Simulation summary

r²SCAN predicts that BaCr2SnS5 in C2/m has a magnetic moment per formula unit of 0.00 μB. r²SCAN+rVV10 gives TiGe2O6 in C2/c a magnetic moment of 0.00 μB per formula unit. r²SCAN predicts that Ba3Hf3O6(BO3)2 in P-62m has a total spin moment of 0.00 μB/formula unit. GGA-PBEsol predicts that Zr5Ge3O16 in P-4 has a magnetic moment of 0.00 μB/formula unit. r²SCAN+U gives CsFeTiO4 in Ima2 a magnetic moment of 0.00 μB per formula unit. r²SCAN predicts that CoPtNi2 in Pmmm (remark: another spin order may be lower) has a magnetic moment per formula unit of 3.79 μB. GGA-PBEsol gives Hf2TiTa5Au2 in Pmma a magnetic moment per formula unit of 0.00 μB. r²SCAN predicts that Nb9Cu in R-3m has a net moment of 0.00 μB/formula unit. r²SCAN gives LaPaO4 in I41/amd a M_tot of 0.00 μB per formula unit. r²SCAN+U gives V5F12 in P2 a net moment per formula unit of 7.00 μB. r²SCAN predicts that Bi3GaO6 in Cmc21 has a net moment of 0.00 μB/formula unit. r²SCAN predicts that Mo2CdB2 in I-4m2 has a magnetic moment of 0.00 μB per formula unit. PBE+U predicts that RbPtCrF7 in Cmcm (remark: another spin order may be lower) has a total spin moment per formula unit of 4.0 μB. r²SCAN+U gives TlMn4O8 in C2/m a magnetic moment of 13.0 μB per formula unit. HSEsol predicts that Cs2RbI3 in Immm has a magnetic moment per formula unit of 0.00 μB. r²SCAN predicts that Sr2SiO3(CO3) in P21 has a net moment of 0.00 μB/formula unit. r²SCAN gives Rh2MnIn in Fm-3m a magnetic moment of 0.00 μB/formula unit. r²SCAN predicts that Li4UZrN4 in P2/m has a net magnetic moment of 0.00 μB/formula unit. r²SCAN predicts that BaTi15C12S6 in P-31m has a magnetic moment per formula unit of 0.00 μB. r²SCAN predicts that TiCoB in Pnma has a total magnetic moment per formula unit of 0.00 μB. HSE gives MnNiSi in Cm (remark: another spin order may be lower) a net magnetic moment of 1.27 μB/formula unit. r²SCAN predicts that CeRu3Si2 in P6/mmm has a magnetic moment of 0.42 μB/formula unit. HSE gives BaCuMnSe3 in P21/m a net moment of 4.00 μB/formula unit. r²SCAN gives Mo9Ge in P21/c a net moment of 0.00 μB/formula unit.